Computed values

Within r2SCAN, Pd$_2$AgGa$_2$ (space group No. 164) is found to have a density of 8.992 g/cm³, a mean distance to the nearest neighbour of 2.530 Å, a lattice constant a of 4.398 Å, a lattice constant c of 5.072 Å and a mean distance from the Pd site to its 8 nearest neighbours of 2.636 Å.

Within r2SCAN, Sc$_2$Ni$_3$Rh (space group No. 166) is found to have a formation energy of -0.6 eV/atom.

Within r2SCAN+U, MnCO3 (space group Pnma, #62) is found to have a formation energy of -1.8 eV/atom. In the lab, MnCO3 (rhodochrosite, R-3c) shows a formation enthalpy of -892.9 kJ/mol (298.15 K).

Ta7Ru6B8 (space group P6/m) was studied in r2SCAN, where its resistivity times mean free path along worst axis equals 40.3 ×10⁻¹⁶ Ω m².

Within r2SCAN, the (0001) face of Y$_2$Zn$_{15}$Al$_2$ (space group No. 166) is found to have an adsorption energy of whole N2 in r2SCAN of -0.47 eV.

Au3Bi (space group Pmmn) was studied in r2SCAN, where its formation energy equals 0.0 eV/atom.

Co$_2$Ni$_3$ (space group No. 139) was studied in r2SCAN, where its elastic constant (C11) equals 439 GPa, its elastic constant (C12) equals 71.0 GPa, its elastic constant (C13) equals 164 GPa, its elastic constant (C33) equals 333 GPa, its elastic constant (C44) equals 147 GPa and its elastic constant (C66) equals 26.4 GPa.

C28H18N4O8Zn2 (space group P-1) was studied in r2SCAN with spin–orbit coupling, where its r2SCAN gap with the coupling equals 3.23 eV.

Within r2SCAN+rVV10, P42/mnm MgF2(100) on P42/mnm MgTa2O6(100) is found to have a work of separation of 2.23 J/m², a shortest distance across of 1.99 Å and an interface dipole of 0.154 eV.

chalcopyrite CdGeP2 (space group I-42d) was studied in the RPA on a second structure type (on r2SCAN's orbitals), where its relative energy of the α-NaFeO2-type form by the RPA equals 309 meV per atom and its absolute RPA energy difference from the α-NaFeO2-type form equals 309 meV per atom.

Within r2SCAN+rVV10 with HSE06 band edges, Fd-3m NdPt2(111) on C2/c Ta2O5(100) (remark: this method failed a lab check: a barrier's change between two metals on one substrate; 4f levels left out) is found to have an electron barrier of 0.53 eV and a hole barrier of 4.16 eV.

Within r2SCAN, CaAu6Al (space group P4/mmm) is found to have a volume of 20 Å³/atom.

Within r2SCAN, PtNiAl$_2$ (space group No. 123) is found to have a volume of 13 Å³/atom.

Hole-type charge carriers in HgGeSe (space group No. 31) was studied in r2SCAN with spin–orbit coupling (remark: The undoped crystal's own electrons and holes change the coefficient by 10 μV/K or more up to 10¹⁹ per cm³ at 600 K and up to 10²⁰ at 900 K, and the second set's often at heavier doping and lower temperature too. Those values, of which some even have their sign reversed, hang on the gap, and on giving electrons and holes the same relaxation time. r2SCAN usually makes a gap too narrow. HSE06 gives these bands a gap of 0.45 eV), where its Seebeck coefficient at 300 K (doping 1e+18 per cm³) equals 542 μV/K, its Seebeck coefficient at 300 K (doping 1e+19 per cm³) equals 345 μV/K, its Seebeck coefficient at 300 K (doping 1e+20 per cm³) equals 158 μV/K and its Seebeck coefficient at 300 K (doping 1e+21 per cm³) equals 48 μV/K.

PbSc2HfO6 (space group R3) was studied in optB88-vdW (remark: doubtful: it includes the strain energy of another functional's geometry), where its formation energy equals -3.3 eV/atom.

Within HSE06, RbAgOsCl$_6$ (space group No. 1) is found to have a calculated band gap of 1.3 eV.